First-principles data

| Formula | Space group | Theory | Result |
|---|---|---|---|
| BaSr$_3$Pd$_2$Ag$_6$Ga$_8$ | Fmm2 | PET-MAD-S 1.6 (machine-learned potential) | cell volume V 1741 Å³; number of formula units Z 4 |
| Sr$_3$SbI$_3$ | Pm-3m | r2SCAN+rVV10 | cell volume V 292.4 Å³; number of atoms in the cell 7; volume per atom 41.77 Å³ |
| K$_2$MgPb$_6$ | P-3m1 | r²SCAN | cell volume V (9 atoms) 299.1 Å³ |
| rocksalt titanium carbide | - | HSE06 | cell volume V 79.78 Å³; number of atoms in the cell 8 |
| ZnHg5Se4Te2 | P3m1 | r²SCAN | cell volume V 364.4 Å³; number of formula units Z 1; volume per atom 30.37 Å³ |
| WCo$_3$Si$_5$ | I-4m2 | PET-OMat-S (machine-learned potential) | cell volume V 241.9 Å³; number of atoms in the cell 18 |
| InGaSb$_2$ | P3m1 | PET-OMAD-S (machine-learned potential) | cell volume V 126.2 Å³; number of formula units Z 1; volume per atom 31.54 Å³ |
| CsTiO$_6$I | P312 | PBEsol | cell volume V (9 atoms) 156.1 Å³ |
| Mo$_2$Co$_2$PtNi | P4/mmm | r²SCAN | cell volume V (Z = 1) 78.07 Å³ |
| Sr$_3$O$_2$ | P-3m1 | r²SCAN | cell volume V 115.2 Å³; number of formula units Z 1 |
| RbSc$_2$F$_7$ | Cmmm | LDA | cell volume V (20 atoms) 269.7 Å³ |
| TiRhZn | P-3m1 | r²SCAN | cell volume V 86.50 Å³; number of atoms in the cell 6 |
| β-cristobalite SiO2 | I-42d | MS-B86bl | cell volume V 190.2 Å³; number of formula units Z 4 |
| Li$_7$Nb$_9$O$_{18}$ | Cm | r²SCAN | cell volume V 701.8 Å³; number of formula units Z 2; volume per atom 10.32 Å³ |
| fluorite-type nickel disilicide | - | PET-MAD-S 1.6 (machine-learned potential) | cell volume V 154.8 Å³; number of formula units Z 4 |
| Ce2Co3P2N2 | I4mm | r2SCAN+rVV10 | cell volume V 239.0 Å³; number of formula units Z 2 |
| K$_2$CeMgSe$_4$ | P2/m | r2SCAN+rVV10 | cell volume V (Z = 1) 223.0 Å³; volume per atom 27.88 Å³ |
| Mg$_2$RuZn | Imm2 | PBEsol | cell volume V 124.4 Å³; number of atoms in the cell 8; volume per atom 15.55 Å³ |
| Hg$_2$Zn$_2$STe$_3$ | P1 | PBEsol | cell volume V 230.6 Å³; number of formula units Z 1 |
| rocksalt lanthanum arsenide | Fm-3m | optB88-vdW | cell volume V (Z = 4) 239.4 Å³ |
| FeB-type zirconium monosilicide | - | r²SCAN | cell volume V (8 atoms) 141.3 Å³ |
| RbAgO$_2$ | Cmcm | r2SCAN+rVV10 | cell volume V (Z = 4) 323.8 Å³ |
| Na$_2$LiSb | P6$_3$/mmc | PBE | cell volume V 209.2 Å³; number of formula units Z 2 |
| Cl₈Cu₂NaRu | P-1, no. 2 | r2SCAN+rVV10 | cell volume V (Z = 1) 265.4 Å³ |
| ZrNbFe$_2$ | P4/mmm | r²SCAN | cell volume V (4 atoms) 62.04 Å³ |
| CoCu2Ga6 | Immm | r²SCAN | cell volume V 277.4 Å³; number of atoms in the cell 18; volume per atom 15.41 Å³ |
| Ti$_5$Rh | Cmcm | r²SCAN | cell volume V 402.2 Å³; number of formula units Z 4 |
| AgNbSe3 | Cmcm | r²SCAN | cell volume V (Z = 4) 428.0 Å³ |
| Ga$_4$AlAs$_5$ | I-4 | r²SCAN | cell volume V 455.6 Å³; number of formula units Z 2; volume per atom 22.78 Å³ |
| PbGaGeH | P3m1 | PBE | cell volume V 78.21 Å³; number of atoms in the cell 4 |
| Hf$_2$Ni | I4/mcm | r²SCAN | cell volume V 212.6 Å³; number of atoms in the cell 12 |
| Hf$_2$TiS$_3$Se$_2$Te | Cm | rVV10 | cell volume V 438.9 Å³; number of formula units Z 2 |